Computed values

ZnFeO5P (Cc)
functional: r²SCAN+U
d_NN(P–O): 1.53 Å
d_NN(Zn–O): 1.85 Å
d_NN(Fe–O): 1.88 Å

CaBi2PdO6 (R3), (10-14) surface, ending in O over O, O and 2 Bi, from the bulk band edges
functional: HSE06 hybrid DFT
surface electron affinity (EA): 4.33 eV

corundum-type Ta2Mg4O9 (P-3c1), P-3c1 order with 50% unlike pairs
functional: SCAN
remark: doubtful: it includes the strain energy of another functional's geometry
heat of formation: -3.16 eV/atom

B82-Zr2Al (P63/mmc)
functional: r2SCAN meta-GGA
elastic stiffness C11: 187 GPa
elastic stiffness C12: 93.7 GPa
elastic stiffness C13: 52.0 GPa
elastic stiffness C33: 201 GPa
elastic stiffness C44: 63.5 GPa

AuGeSb2 (I-42d)
functional: r²SCAN+rVV10
bare conduction-electron plasma energy E_p: 3.79 eV
lowest bare plasma energy over all polarisations: 3.71 eV
lowest plasmon frequency: 13.36 eV
solar-weighted absorptance of an optically thick sample: 51 %
visible light transmittance of a 10 nm film: 37 %
energy width ΔE of the hyperbolic window: 0.00 eV

ZrGdO4 (P2_1/c)
functional: r2SCAN meta-GGA
remark: the magnetic order is undecided
net spin moment: 0.00 Bohr magnetons per atom

SrNi2Ga3 (Cmcm)
functional: r2SCAN meta-GGA
zz component of the Sr electric-field-gradient tensor in its principal axis system: -4.99 ×10²¹ V/m²
EFG asymmetry parameter η at the Sr site: 0.25
size of the Sr NMR quadrupolar coupling C_Q: 36.8 MHz
maximum strontium nuclear quadrupole resonance (NQR) frequency: 6.10 MHz
zz component of the Ni electric-field-gradient tensor in its principal axis system: 1.80 ×10²¹ V/m²
EFG asymmetry parameter η at the Ni site: 0.45

Al3Nb4 (P6/mmm)
functional: HSE12
computed band gap: 0.00 eV